Simulation summary

## Co7Al12 (P-1), (001) surface, ending in Al over Al and Co
r²SCAN results
vacuum work function: 4.60 eV

## (010) orthorhombic intermetallic Mg$_2$Ir$_3$Zn$_3$ surface (No. 38), thickness t = 17.8 Å
r²SCAN results
vacuum work function: 4.57 eV